D03 Cu₃Al, +1% [001] uniaxial strain by DFT-LDA → softest optical mode frequency at q = 0 (negative if unstable) 164.4 cm-1
K₃PSe₃S (Cm) by r2SCAN meta-GGA → softest optical mode frequency at q = 0 (negative if unstable) 46.48 cm-1, relative permittivity ε_r (electronic contribution, averaged over directions) 3.632, long-wavelength index of refraction (isotropic average) 1.906
BaPbTi2O6 (Pmm2) by r2SCAN meta-GGA → softest optical mode frequency at q = 0 (negative if unstable) 67.36 cm-1, lattice thermal conductivity at room temperature, averaged over x, y and z 4.101 W/m-K, mean phonon thermal conductivity κ_ph at room temperature, excluding phonon-isotope scattering 4.109 W/m-K
NbAu (P4/mmm) by DFT (PBEsol) → softest optical mode frequency at q = 0 (negative if unstable) 133.6 cm-1
Pd₂CuSn (I4/mmm), -4.5% biaxial strain parallel to (010), zero out-of-plane strain by r2SCAN meta-GGA → softest optical mode frequency at q = 0 (negative if unstable) 128.2 cm-1
Si4C3Ge (Pmm2), +1% biaxial strain in the (001) plane by HSE06 hybrid DFT → softest optical mode frequency at q = 0 (negative if unstable) 140.0 cm-1
InGa₂B₂P₅ (R3m), pressure: 1.5 GPa by DFT (PBEsol) → softest optical mode frequency at q = 0 (negative if unstable) 43.41 cm-1
SrCd₂Cl₆ (C2/m) by SevenNet-l3i5+D3(BJ) (machine-learned potential) → softest optical mode frequency at q = 0 (negative if unstable) 38.38 cm-1
Sc₂InN₃ (Immm), pressure: 15 GPa by DFT (PBEsol) → softest optical mode frequency at q = 0 (negative if unstable) 155.4 cm-1, lattice thermal conductivity at room temperature, averaged over x, y and z 23.80 W/m-K, mean phonon thermal conductivity κ_ph at room temperature, excluding phonon-isotope scattering 23.83 W/m-K
Cd2ZrO4 (Imma) by r2SCAN meta-GGA → softest optical mode frequency at q = 0 (negative if unstable) 48.25 cm-1, relative permittivity ε_r (electronic contribution, averaged over directions) 4.370, long-wavelength index of refraction (isotropic average) 2.090
Rb₃Al₂GaBi₃H₃ (R3) by DFT (PBEsol) → softest optical mode frequency at q = 0 (negative if unstable) 45.48 cm-1
D022 NbNi₃ by HSE06 hybrid DFT → softest optical mode frequency at q = 0 (negative if unstable) 183.9 cm-1